Crystal & Symmetry & measured & Theory & Reuss bulk modulus at 300 K by PBEsol [GPa] \\
\hline
Al$_{8}$C$_{3}$N$_{4}$ & R$\bar{3}$m & - & PBEsol, Reuss's bound at 300 K & 171.4 \\
Sc2Ni4PbSn & P4/mmm & - & PBEsol, Reuss's bound at 300 K & 127 \\
Pr3Ta2N6 & I4/mmm & - & PBEsol, Reuss's bound at 300 K & 171.4 \\
rhombohedral LiNO₃ & R3̄c, No. 167 & bulk modulus 40 GPa & PBEsol, Reuss's bound at 300 K & 31.4 \\
Ga$_{5}$Zn$_{6}$Ca$_{3}$ & Immm & - & PBEsol, Reuss's bound at 300 K & 58.3 \\
CrGdB$_{4}$ & Cmmm & - & PBEsol, Reuss's bound at 300 K & 207.8 \\
SmKO$_{2}$ & R$\bar{3}$m & - & PBEsol, Reuss's bound at 300 K & 74 \\
Zr4Sb3 & I-43d & - & PBEsol, Reuss's bound at 300 K & 112.1 \\
Bi$_{3}$CuTi$_{3}$Li$_{2}$ & P6$_{3}$/mcm & - & PBEsol, Reuss's bound at 300 K & 70.4 \\
RhB & P63/mmc & - & PBEsol, Reuss's bound at 300 K & 286.6 \\
CaBa & Pm$\bar{3}$m & - & PBEsol, Reuss's bound at 300 K & 11.8 \\
Pr2MgAu4Hg2 & R-3m & - & PBEsol, Reuss's bound at 300 K & 84.7 \\
Tc$_{2}$TaPa & Fm$\bar{3}$m & - & PBEsol, Reuss's bound at 300 K & 207 \\